DFT-r2SCAN run on monoclinic Li2Ba2US5 (No. 12) finished: isochoric specific heat at 298 K = 0.331 J/(g K)
r²SCANh run on Sc2W3O12 (Pbcn) finished: net magnetic moment = 0.0 μB per atom
r²SCAN+rVV10 with HSE06 band edges run on zinc gallate (111)/Mg3Nb6O11(0001) heterostructure finished: valence offset (film less substrate) = -2.82 eV, conduction offset (film less substrate) = 0.419 eV
DFT-r2SCAN run on orthorhombic dicalcium cuprate (No. 71) finished: shear modulus = 70.9 GPa, Young's modulus = 179 GPa, Poisson ratio = 0.26, density = 4.28 g/cm³, hydrostatic bulk modulus = 120 GPa, universal anisotropy index = 0.94 [observed: density = 4.21 g/cm³ (single crystal, X-ray density)]
DD-r²SCANH with spin-orbit coupling run on La3InO6 (R-3) finished: calculated band gap = 6.0 eV
DFT-r2SCAN run on tetragonal Sr2Pd4GeBi3 (No. 115) finished: plasma frequency = 4.30 eV, rms Fermi velocity = 5.74 ×10⁵ m/s, resistivity times mean free path = 16.2 ×10⁻¹⁶ Ω m², lowest plasma frequency = 2.74 eV, highest plasma frequency = 4.89 eV, resistivity times mean free path along best axis = 12.8 ×10⁻¹⁶ Ω m²
r²SCAN+rVV10 run on 78SiO2-22MgO glass (mol%) (remark: a learned potential made the glass) finished: harmonic heat capacity (500 K) = 0.991 J/(g K), harmonic heat capacity (600 K) = 1.05 J/(g K)
DFT-r2SCAN run on Zr5Ru6In (Immm) finished: unscreened plasma energy of free electrons = 3.63 eV, least unscreened plasma energy over polarisations = 3.40 eV, lowest plasmon = 13.10 eV, sunlight absorbed by an opaque piece = 47 %, daylight through a 10 nm film = 21 %, width of hyperbolic range = 0.00 eV
DFT-r2SCAN run on CaMnNb2N4 (Cmcm) finished: net magnetic moment = 0.0 μB per atom
DFT-r2SCAN run on rhombohedral AgZnF6 (No. 148) finished: largest spin moment within a sphere = 0.40 μB
DFT-r2SCAN run on monoclinic Y5Ni (No. 12) finished: resistivity times mean free path along worst axis = 61.7 ×10⁻¹⁶ Ω m²
DFT-HSE06 run on germanium, substitutional aluminum neighboring substitutional aluminum (Al_Ge–Al_Ge) finished: binding energy (positive if they attract) (Fermi level at mid-gap) = -0.82 eV, binding energy (positive if they attract) (Fermi level at the conduction band's bottom) = -0.82 eV
DFT-HSE06 run on BiSbTe2S (R3m) finished: calculated least direct gap = 0.64 eV, calculated band gap with spin-orbit coupling = 0.00 eV
DFT-r2SCAN run on monoclinic Sr2AgAuO4 (No. 12) finished: calculated least direct gap = 1.86 eV, calculated band gap with spin-orbit coupling = 1.73 eV
r²SCAN+rVV10 run on triclinic RbAgNb4P2S20 (No. 1) finished: energy above hull = 0.0 meV/atom, cohesive energy = 4.33 eV/atom, density = 3.30 g/cm³
DFT-r2SCAN run on tetragonal TiPdPt6 (No. 123) finished: elastic constant (C11) = 385 GPa, elastic constant (C12) = 162 GPa, elastic constant (C13) = 211 GPa, elastic constant (C33) = 351 GPa, elastic constant (C44) = 113 GPa, elastic constant (C66) = 72.5 GPa
DFT-r2SCAN run on RbSnF5 (C2/c) finished: electron density of states mass = 0.80 m_e, effective density of conduction states at 300 K = 1.8e+19 per cm³, distance to the next conduction band = 1.99 eV, hole density of states mass = 29 m_e, effective density of valence states at 300 K = 3.8e+21 per cm³, distance to the next valence band = 0.00 eV
r²SCAN+U run on rhombohedral MnTi4(PO4)6 (No. 148) finished: energy above hull = 0.0 meV/atom, density = 3.04 g/cm³ [observed: density = 3.083 g/cm³ (single crystal, calculated from X-ray cell, X-ray diffraction)]
DFT-r2SCAN run on ZrTi4Mo (P-3m1) finished: largest atomic moment = 1.07 μB, magnetisation = 0.00 T, size of the spin polarisation at Fermi level = 0.00 %
r²SCAN+U run on monoclinic Sr2Mn3(HPO4)2(PO4)2(10-1) surface (No. 14), top layer O, then O and Sr finished: outer atoms move out from slab middle (O) = -0.70 Å
r²SCAN+rVV10 with HSE06 band edges run on BaAgScSe3 (P21/m), La on Ba's site finished: transition level above valence band (+1/0) = 1.39 eV, transition level below conduction band (+1/0) = 0.03 eV
DFT-r2SCAN run on monoclinic LaDy3S6 (No. 11), for T = 600 K finished: median free path (heat carriers) = 18 nm, median speed (heat carriers) = 2.2 km/s, median lifetime (heat carriers) = 8.7 ps
DFT-r2SCAN run on CsCl-type MgRh finished: reflectance (450 nm) = 50 %, reflectance (550 nm) = 53 %, reflectance (633 nm) = 55 %, reflectance (650 nm) = 56 %
r²SCAN+rVV10 run on Pm-3m Pd3Sn(100) on F-43m GaSb(100) finished: shortest distance across = 2.42 Å
r²SCAN+rVV10 run on trigonal Se (P3121) finished: highest phonon frequency = 257 cm-1, mean phonon frequency = 131 cm-1, Debye temperature of the mean phonon frequency = 251 K, widest phonon gap = 41 cm-1, zero point energy = 24.3 meV/atom, isochoric specific heat at 298 K = 0.303 J/(g K) [observed: Debye temperature = 150 K (hexagonal)]
r²SCAN+rVV10 run on orthorhombic La3AuO (No. 62) finished: field gradient Vzz (O) = 0.74 ×10²¹ V/m², field gradient's asymmetry (O) = 0.66, quadrupole coupling size (O) = 0.460 MHz, highest NQR line (O) = 0.129 MHz
DFT-r2SCAN run on orthorhombic Y2ZnSb (No. 38) finished: formation energy = -0.9 eV per atom
DFT-r2SCAN run on tetragonal Ta2FeCoIr2Zn2 (No. 115) finished: states at Fermi level with spin-orbit coupling = 0.42 per eV per atom, cohesive energy with spin-orbit coupling = 5.39 eV/atom
DFT-r2SCAN run on hexagonal V5O4S (No. 194) finished: bulk modulus = 167 GPa
r²SCAN+rVV10 run on monoclinic C19H18O (No. 5) finished: distance to the next valence band = 0.09 eV
DFT-r2SCAN run on Ta5Mn3 (P4/mmm) (remark: metallic, and in good metals electrons carry most of the heat) finished: bulk over shear modulus = 2.09, longitudinal sound speed = 5.19 km/s, transverse sound speed = 2.80 km/s, mean sound speed = 3.13 km/s, Debye temperature = 377 K, minimum lattice thermal conductivity = 0.98 W/(m K)
DFT-r2SCAN run on tetragonal Rh2ZrAl (No. 139) finished: mean Bader basin volume (Rh) = 20.9 Å³, mean Bader basin volume (Zr) = 12.1 Å³, mean Bader basin volume (Al) = 8.3 Å³